Calculated properties

At the r2SCAN+rVV10 level, rhombohedral Ca₂PtAl (space group R3m) shows an elastic constant (C11) of 64.5 GPa, an elastic constant (C12) of 50.4 GPa, an elastic constant (C13) of 21.1 GPa, an elastic constant (C33) of 26.0 GPa, an elastic constant (C44) of 9.3 GPa and an elastic constant (C14) of 4.5 GPa. At the r2SCAN meta-GGA level, tetragonal LaMnRuC₂ (space group I-4m2) shows an elastic constant (C11) of 255 GPa, an elastic constant (C12) of 112 GPa, an elastic constant (C13) of 90.9 GPa, an elastic constant (C33) of 229 GPa, an elastic constant (C44) of 35.2 GPa and an elastic constant (C66) of 135 GPa. According to r2SCAN+rVV10, triclinic C₁₀H₈N₁₄Zn (space group P-1) has an elastic constant (C11) of 31.8 GPa, an elastic constant (C12) of 10.9 GPa, an elastic constant (C13) of 10.0 GPa, an elastic constant (C22) of 26.9 GPa, an elastic constant (C23) of 13.0 GPa and an elastic constant (C33) of 25.7 GPa. At the r2SCAN meta-GGA level, α-silver(II) fluoride shows an elastic constant (C44) of 10.5 GPa, an elastic constant (C55) of 21.0 GPa and an elastic constant (C66) of 48.9 GPa.